r²SCAN+rVV10 run on Ag2PbAuCl6 in P-1 finished: zz component of the Ag electric-field-gradient tensor in its principal axis system = -7.20 ×10²¹ V/m², ηQ(Ag) = 0.66, zz component of the Pb electric-field-gradient tensor in its principal axis system = -14.8 ×10²¹ V/m², ηQ(Pb) = 0.25
r2SCAN run on Zr₃Ni₄Ge₂Si₂ in #71 (remark: metallic, and in good metals electrons carry most of the heat) finished: bulk/shear modulus ratio = 1.58, longitudinal speed of sound = 6.58 km s⁻¹, S-wave velocity VS = 3.85 km s⁻¹, Debye sound velocity vD = 4.27 km s⁻¹, Debye temperature TD = 522 K, minimum lattice thermal conductivity = 1.3 W m-1 K-1